In<sub>2</sub>GaAsSb<sub>2</sub> (No. 119) by PBE0 → unit cell volume (12 atoms) 366.4 Å³
Pb2OIBr (Cmme) by r²SCAN+rVV10 → unit cell volume (Z = 4) 573.2 Å³
ScTe<sub>2</sub> (No. 164) by r²SCAN+D4 → unit cell volume (3 atoms) 91.59 Å³
La<sub>3</sub>Rh<sub>4</sub>Si<sub>4</sub> (No. 217) by r²SCAN → unit cell volume (22 atoms) 431.4 Å³